SrPt$_{3}$Ge in Cmcm / r2SCAN / distance to the convex hull 0.0 meV per atom / cohesive energy 5.37 eV atom⁻¹ / Fermi-level density of states 0.21 per eV per atom / Sommerfeld constant without mass enhancement 2.50 mJ/(mol K²) / theoretical density 12.79 g/cm^3 / energy of formation including the spin-orbit interaction -0.783 eV atom⁻¹
Hf$_{2}$Mn$_{2}$Si$_{2}$C in C2/m / r2SCAN / distance to the convex hull 118 meV per atom / cohesive energy 5.77 eV atom⁻¹ / Fermi-level density of states 0.41 per eV per atom / Sommerfeld constant without mass enhancement 6.79 mJ/(mol K²) / theoretical density 9.23 g/cm^3 / energy of formation including the spin-orbit interaction -0.604 eV atom⁻¹